First-principles data

1. orthorhombic BaAgPbGa2 intermetallic (space group Imm2): r²SCAN cell volume (Z = 2) 258.8 Å³
2. triclinic strontium telluride Sr2Te3 (space group P-1): r2SCAN+rVV10 cell volume (Z = 1) 185.9 Å³, volume per atom 37.19 Å³
3. orthorhombic cesium cadmium zinc arsenide CsCdZn3As3 (space group Pmm2): GGA-PBEsol cell volume 189.9 Å³, number of atoms in the cell 8
4. rhombohedral BaCaS6Te2 (space group R3): r²SCAN cell volume (hexagonal axes) 884.7 Å³, number of atoms in the cell 30
5. Pb2HfSnO6 (space group P4/mmm): GGA-PBE cell volume (10 atoms) 142.2 Å³
6. NbGe (space group P213): HSE06 cell volume 133.8 Å³, number of atoms in the cell 8
7. B2 AlPt: SevenNet-l3i5 (machine-learned potential) cell volume (Z = 1) 29.53 Å³
8. tetragonal sodium copper selenide NaCu4Se3 (space group P4/mmm): GGA-PBE cell volume (8 atoms) 152.1 Å³
9. ThCoIn5 (space group P4/mmm): r²SCAN cell volume (Z = 1) 162.9 Å³, volume per atom 23.27 Å³
10. TaAsSe (space group Immm): PET-MAD-S 1.6 (machine-learned potential) cell volume 226.7 Å³, number of atoms in the cell 12
11. BaRu4B4 (space group P42/n): GGA-PBE cell volume 237.6 Å³, number of formula units Z 2
12. KNaSnSi3As6 (space group P-1): r²SCAN cell volume 1237 Å³, number of atoms in the cell 48
13. Li3Ce3PaS8 (space group R-3m): r²SCAN cell volume (hexagonal axes, Z = 3) 1085 Å³
14. Heusler MnNi2Sn (space group Fm-3m): PET-OMat-S (machine-learned potential) cell volume 220.7 Å³, number of formula units Z 4
15. tetragonal Mn3CoCu2Al6 intermetallic (space group P4/mmm): SevenNet-0 (machine-learned potential) cell volume (Z = 1) 154.8 Å³
16. tetragonal zinc molybdenum oxide ZnMoO4 (space group I4_1/a): r²SCAN cell volume 269.7 Å³, number of formula units Z 4
17. tetragonal Cr2Mo3N4Nb2W (space group I4mm): r²SCAN (remark: doubtful) cell volume 287.8 Å³, number of formula units Z 2, volume per atom 11.99 Å³
18. orthorhombic MgSc3In intermetallic (space group Cmcm): r²SCAN cell volume 461.9 Å³, number of formula units Z 4, volume per atom 23.09 Å³
19. monoclinic Ca2ZnNiRu intermetallic (space group Cm): r²SCAN cell volume 198.2 Å³, number of atoms in the cell 10
20. orthorhombic AsFe4P (space group Imma): vdW-DF2 (remark: not the ground state) cell volume 321.2 Å³, number of formula units Z 4
21. tetragonal lithium barium gallium selenide LiBa4Ga5Se12 (space group P-42_1c): r2SCAN+rVV10 cell volume (Z = 2) 1209 Å³
22. cubic LuAuSn intermetallic (space group F-43m): r²SCAN cell volume (12 atoms) 288.4 Å³
23. monoclinic GeO8SiSn2 (space group P2/m): rigid-ion Morse (force field) cell volume 124.3 Å³, number of atoms in the cell 12
24. tetragonal Mn10FeNiCo8 intermetallic (space group I4/mmm): MEAM (force field) cell volume (40 atoms) 458.5 Å³